Calculated properties

[r2SCAN] La2Pd2SbP (P-6m2): bulk elastic modulus = 93 GPa
[r2SCAN+rVV10] Sc3Zr4Ge6Te (Pmmn): bulk elastic modulus = 93 GPa
[PET-OMAD-S (machine-learned potential)] HfW2TiO8 (Cmmm): bulk elastic modulus = 248 GPa
[r2SCAN] Ni5SiSb (P4/mmm): bulk elastic modulus = 179 GPa